Simulation summary

At the DFT-r2SCAN level, SrPt₂Ag₃ (P6/mmm, hexagonal) shows a unit cell volume of 121.3 Å³, a number of atoms in the cell of 6 and a volume per atom of 20.21 Å³.
At the SevenNet-0 (machine-learned potential) level, Sr₄Sb₂O (I4mm, tetragonal) (remark: doubtful) shows a volume of the unit cell (14 atoms) of 432.1 Å³ and a volume per atom of 30.86 Å³.
At the DFT-PBE level, SmCoGe (Pnma) shows a unit cell volume (12 atoms) of 218.2 Å³ and a volume per atom of 18.18 Å³.
At the DFT-r2SCAN level, Mo₄InAlC₂ (P6̄m2, hexagonal) shows a conventional cell volume of 111.4 Å³ and a number of formula units Z of 1.